First-principles data

r2SCAN+rVV10 gives ZnInGaBr4 [P2_1/m] an energy above hull of 63 meV/atom, a cohesive energy of 2.67 eV/atom and a density of 4.43 g/cm³.
DFT (r2SCAN) gives Li2PaUO6 [R-3] a mean Bader basin volume (Li) of 3.3 Å³, a mean Bader basin volume (Pa) of 15.8 Å³, a mean Bader basin volume (U) of 15.4 Å³ and a mean Bader basin volume (O) of 15.4 Å³.
DFT (r2SCAN) predicts that Cr2FeAl [Pmmm] ((001)-plane biaxial strain: +2.4%) has a lowest optical phonon at the zone centre (negative if imaginary) of 130.9 cm⁻¹.
DFT (PBEsol) predicts that Ga5In3N8 [P3m1] has a hole mass (harmonic mean over directions) of 0.297 m_e.
DFT (r2SCAN) predicts that Ta5GaSi2 [I4/mcm] has a resistivity times mean free path along worst axis of 36.4 ×10⁻¹⁶ Ω m².
r2SCAN+rVV10 shifted to the HSE06 gap predicts that CsRbS2 [Pnma] has a refractive index at 589 nm (along a) of 1.78, a refractive index at 589 nm (along b) of 1.99 and a refractive index at 589 nm (along c) of 1.78.
r2SCAN+rVV10 gives BaTa2S6 [C2/m] a hole mass (along a) of 0.61 m_e, a hole mass (along b) of 0.74 m_e and a hole mass (normal to the ab plane) of 1.0 m_e.
DFT (r2SCAN) predicts that Zr3TaC2 [P-3m1] has a density of states within about 0.4 eV of the Fermi level of 0.695 states/eV per atom.
DFT (r2SCAN) predicts that Pd6Ge2S [P-62m] has a states at the Fermi level per eV per atom of its element (Pd 4d) of 0.24, a states at the Fermi level per eV per atom of its element (Ge 4s) of 0.079, a states at the Fermi level per eV per atom of its element (Ge 4p) of 0.30 and a states at the Fermi level per eV per atom of its element (S 3p) of 0.44.
r2SCAN+rVV10 predicts that luzonite-type In3GaAs4 [P-43m] has a vibrational free energy (50 K) of 28 meV/atom, a vibrational free energy (100 K) of 23 meV/atom, a vibrational free energy (200 K) of 1 meV/atom, a vibrational free energy (298 K) of -33 meV/atom, a vibrational free energy (600 K) of -177 meV/atom and a vibrational free energy (1000 K) of -429 meV/atom.
r2SCAN+rVV10 gives PbBiBr5 [P2_1/m] a mean Bader charge (Pb) of 1.20 e, a mean Bader charge (Bi) of 1.51 e and a mean Bader charge (Br) of -0.54 e.
SevenNet-0 (machine-learned potential) gives Cd2SSe [Pmmn] an energy relative to the I41/amd order of 0.564 meV/atom.
r2SCAN+rVV10 gives a hexagonal Ti(10-11)/monoclinic BeP2(110) stack a shortest distance across of 2.32 Å and an interface dipole of -0.98 eV.
hybrid DFT (HSE06) gives C8H3F2NO [P2_12_12_1] a calculated band gap of 3.80 eV.
r2SCAN+U gives YMnFeO5 [Pbam] a free path beyond which half of the heat is carried at 300 K by the Boltzmann equation in r2SCAN+U of 67.7 nm and a share of the heat-carrying phonons' scattering that is by four-phonon collisions at 300 K by the Boltzmann equation in r2SCAN+U of 2.9 %.
RPBE gives the (1 1 1) Ti3AlO surface [Pm-3m] (slab: large) an adsorption energy of H by RPBE of -1.23 eV.
r2SCAN with spin–orbit coupling gives Rb2Mg2O3 [P2_1/c] a valence spin splitting of 0.00 meV, a valence spin splitting coefficient α of 0.00 eV Å, a conduction spin splitting of 0.00 meV and a conduction spin splitting coefficient α of 0.00 eV Å.
r2SCAN+rVV10 predicts that monolayer phosphorene supported on TaN(100) (remark: the sheet didn't stay whole) has a spacing of 2.502 Å, a work function of the contact of 3.113 eV and a change of vacuum level on adding the sheet of 1.220 eV.
DFT (r2SCAN) predicts that Ga2STe2 [Imm2] has a lattice constant a of 4.139 Å, a lattice constant b of 12.02 Å, a lattice constant c of 5.881 Å, a density of 4.845 g/cm³ and a mean distance to the nearest neighbour of 2.395 Å.
DFT (r2SCAN) gives YRh4CuSn2 [R-3m] a states at the Fermi level per eV per atom of its element (Y 4d) of 0.23, a states at the Fermi level per eV per atom of its element (Rh 4d) of 0.39, a states at the Fermi level per eV per atom of its element (Cu 3d) of 0.14, a states at the Fermi level per eV per atom of its element (Sn 5s) of 0.024 and a states at the Fermi level per eV per atom of its element (Sn 5p) of 0.28.
DFT (r2SCAN) predicts that Mg3Rh2Pt [P4/mmm] has an absorption of a small sphere in water (400 to 700 nm) of 24 μm²/μm³ and an absorption of a small sphere in water (700 to 1350 nm) of 4.6 μm²/μm³.
hybrid DFT (HSE06) predicts that H at an interstitial site (H_i) in tetragonal BiOCl [P4/nmm] has a transition level above valence band (+1/-1) of 3.39 eV and a transition level below conduction band (+1/-1) of 0.19 eV.
hybrid DFT (HSE06) gives the (0001) CaSnO3 surface [R-3] (outermost layer Ca, subsurface 3 O, from the bulk band edges) a surface electron affinity of 0.35 eV.
r2SCAN+U predicts that RaCoO2Br [Cmcm] has an electron effective mass of 2.10 electron masses.
r2SCAN+U gives Ba3SrCo4O12 [Pmm2] an electron effective mass of 21.00 electron masses.
DFT (r2SCAN) predicts that LaRu3Si7 [R-3c] has a resistivity times mean free path along worst axis of 45.1 ×10⁻¹⁶ Ω m².
DFT (r2SCAN) gives CaSn(PO4)2 [C2/m] an electronic permittivity of 2.83, a refractive index of 1.68, a birefringence of 0.033, a reflectance below the gap of 0.065, an electronic polarisability of 13.7 Å³ per formula unit and a highest polar longitudinal frequency of 1233 cm-1.
PBEsol+DMFT gives a neutral vacant Sc site (Va_Sc) in Sc2IrCo [Fm-3m] (32-atom host supercell) a largest lasting moment of a d shell in the paramagnet of 0.315 μB and a largest instantaneous moment of a d shell of 1.474 μB.
the Bethe-Salpeter equation (on r2SCAN's bands) gives Nd4Al2O9 [P21/c] a binding energy of the lowest singlet exciton by the Bethe-Salpeter equation of 0.520 eV, a height of the lowest singlet exciton above the lowest triplet of 50.5 meV, a separation of the lowest singlet from the first that isn't dark of 132 meV and a height of the first bright exciton above the lowest singlet of 132 meV.
DFT (r2SCAN) predicts that TaVC2 [R-3m] has a volume of 10.1 Å³ per atom.
DFT (r2SCAN) gives PtVO4 [I4_1md] a bulk over shear modulus of 2.48, a longitudinal sound speed of 6.97 km/s, a transverse sound speed of 3.57 km/s, a mean sound speed of 4.00 km/s, a Debye temperature of 547 K and a minimum lattice thermal conductivity of 1.7 W/(m K).
r2SCAN+rVV10 with HSE06 band edges predicts that a cubic CsAu(110)/cubic Mg2Sn(111) junction has a valence offset (film less substrate) of -1.39 eV and a conduction offset (film less substrate) of -0.364 eV.